DFT results

At the PBE0-1/3+SOC level, KBrF2 (P63/mmc) (remark: without LO-TO splitting) shows a highest phonon wavenumber at q = 0 (without LO–TO splitting) of 526 cm-1. According to r2SCAN meta-GGA, Mg5Al2 (C2/m) has a reflectivity for light of wavelength 450 nm of 88 %, a reflectivity for light of wavelength 550 nm of 88 %, a reflectivity for light of wavelength 633 nm of 87 % and a reflectivity for light of wavelength 650 nm of 87 %. At the r2SCAN meta-GGA level, ordered Mg₀.₂₅Zn₀.₇₅S₀.₅Se₀.₅ (R3m) (+1% strain applied along the [0001] axis) (remark: without LO-TO splitting) shows a highest phonon wavenumber at q = 0 (without LO–TO splitting) of 375 cm-1. At the r2SCAN shifted to the HSE06 gap level, ZnGaON (Pca2₁) shows a computed absorption onset relative to the band gap of 0.02 eV, an energy at which direct absorption first reaches 10 per micrometre of 3.63 eV, a direct contribution to the absorption coefficient at 589 nm of 0.00 per μm and a theoretical maximum power conversion efficiency of a 0.5 μm thick solar cell from direct absorption of 8.6 %. At the r2SCAN meta-GGA level, CV₂ (P3̄m1) (+1% strain applied along the [0001] axis) shows a density of states within about 0.2 eV of the Fermi energy of 0.409 states/eV per atom, a mean Fermi speed of 2.306 10⁵ m/s, a strain energy E_s of 1.426 meV/atom and a uniaxial stress (tension positive) of 4.304 GPa. At the r2SCAN+SOC level, electrons in Rb3SiF7 (P4/mbm) shows a maximum PF/τ at room temperature of 2.9 ×10¹⁰ W/(m K² s), a maximum PF/τ at 600 K of 8.2 ×10¹⁰ W/(m K² s) and a maximum PF/τ at 900 K of 15 ×10¹⁰ W/(m K² s). At the r2SCAN meta-GGA level, thorium selenite (Th(SeO₃)₂) (Pna2₁) shows a minimum Se–O interatomic distance of 1.68 Å and a minimum Th–O interatomic distance of 2.32 Å. According to r2SCAN with hybrid band edges, a-Sc₀.₆Sn₀.₄O₁.₇/GaN (remark: a learned potential made the glass) has a VBO (hole barrier) of 1.148 eV. According to r2SCAN shifted to the HSE06 gap, CsLaGe₂O₆ (C2/c) has an energy at which direct absorption first reaches 1 per micrometre of 5.75 eV, a computed absorption onset relative to the band gap of 0.33 eV, an energy at which direct absorption first reaches 10 per micrometre of 6.46 eV, a direct contribution to the absorption coefficient at 589 nm of 0.00 per μm and a theoretical maximum power conversion efficiency of a 0.5 μm thick solar cell from direct absorption of 0.0 %. At the r2SCAN meta-GGA level, Ca₄TiN₄ (P1̄) shows a B/G ratio of 2.00, a longitudinal speed of sound of 7.20 km/s, a transverse acoustic velocity of 3.95 km/s, a Debye velocity of 4.40 km/s, a T_D of 523 K and a κ_ph,min of 1.3 W/(m K). According to r2SCAN meta-GGA, La3IrIn5 (P-62m) has a free-carrier plasma energy without interband screening of 2.50 eV, an unscreened plasma energy (minimum over polarisation directions) of 1.86 eV, a position of the lowest plasmon resonance of 12.19 eV, an opaque-surface solar absorptance α_sol of 46 %, a light transmittance τ_v of a 10 nm layer of 21 % and a spectral width of the hyperbolic regime of 0.00 eV. At the r2SCAN meta-GGA level, BaReO4Cl (Pmn21) shows a number of electrons in occupied 3p states per Cl atom of 5.8 and an occupied Cl 3p band center relative to the valence band maximum of -0.65 eV. According to r2SCAN shifted to the HSE06 gap, OsGa₃ (P4₂/mnm) has a n_o(589 nm) of 4.25 and a c-axis refractive index at 589 nm of 4.81. At the HSE06 hybrid DFT level, Mg replacing Al in wurtzite aluminum arsenide shows a (1-/0) thermodynamic transition level above the valence band edge of 0.09 eV and a (1-/0) thermodynamic transition level below the conduction band edge of 2.30 eV. According to LDA+SOC, Ag2Sb2MnSe6 (C2/m) (on the lattice of Ag2Sb2MnS6) has a density of states within about 0.4 eV of the Fermi energy of 0.379 states/eV per atom, a highest spin magnetic moment among all atomic sites of 3.449 μB and a largest absolute orbital contribution to an atom's magnetic moment of 0.037 μB. According to r2SCAN+rVV10, ordered Sr₀.₅Ca₀.₅InBr₃ (R3) has a convex hull distance ΔE_hull of 55 meV/atom, a cohesive energy per atom of 3.50 eV per atom and a theoretical density of 3.88 g/cm^3.